HSE06 + spin-orbit coupling run on Ca2AlSbO6 in P2_1/c, electrons in the conduction band finished: absolute Seebeck coefficient S(T = 600 K) at doping level N = 1e+18 cm⁻³ = -491 uV/K, absolute Seebeck coefficient S(T = 600 K) at doping level N = 1e+19 cm⁻³ = -296 uV/K, absolute Seebeck coefficient S(T = 600 K) at doping level N = 1e+20 cm⁻³ = -123 uV/K
r2SCAN + spin-orbit coupling run on Li2CuAs in P63/mmc, holes (remark: The undoped crystal's own electrons and holes change the coefficient by 10 μV/K or more up to 10²¹ per cm³ at 300 K, up to 10²¹ at 600 K and up to 10²¹ at 900 K, and the second set's often at heavier doping and lower temperature too. Those values hang on the overlap, and on giving electrons and holes the same relaxation time. r2SCAN can close a real gap. HSE06 gives these bands no gap) finished: absolute Seebeck coefficient S(T = 600 K) at doping level N = 1e+18 cm⁻³ = 35 uV/K, absolute Seebeck coefficient S(T = 600 K) at doping level N = 1e+19 cm⁻³ = 35 uV/K, absolute Seebeck coefficient S(T = 600 K) at doping level N = 1e+20 cm⁻³ = 36 uV/K, absolute Seebeck coefficient S(T = 600 K) at doping level N = 1e+21 cm⁻³ = 26 uV/K
r2SCAN + spin-orbit coupling run on AgCd2GaSe4 in Pm, free holes (remark: The undoped crystal's own electrons and holes change the coefficient by 10 μV/K or more up to 10²⁰ per cm³ at 300 K, up to 10²⁰ at 600 K and up to 10²⁰ at 900 K, and the second set's often at heavier doping and lower temperature too. Those values, of which some even have their sign reversed, hang on the gap, and on giving electrons and holes the same relaxation time. r2SCAN usually makes a gap too narrow. HSE06 gives these bands a gap of 0.02 eV) finished: absolute Seebeck coefficient S(T = 600 K) at doping level N = 1e+18 cm⁻³ = -2 uV/K, absolute Seebeck coefficient S(T = 600 K) at doping level N = 1e+19 cm⁻³ = 6 uV/K, absolute Seebeck coefficient S(T = 600 K) at doping level N = 1e+20 cm⁻³ = 69 uV/K, absolute Seebeck coefficient S(T = 600 K) at doping level N = 1e+21 cm⁻³ = 52 uV/K
HSE06 + spin-orbit coupling run on ilmenite-type zinc metasilicate in R-3, electrons in the conduction band finished: absolute Seebeck coefficient S(T = 600 K) at doping level N = 1e+18 cm⁻³ = -454 uV/K, absolute Seebeck coefficient S(T = 600 K) at doping level N = 1e+19 cm⁻³ = -260 uV/K, absolute Seebeck coefficient S(T = 600 K) at doping level N = 1e+20 cm⁻³ = -97 uV/K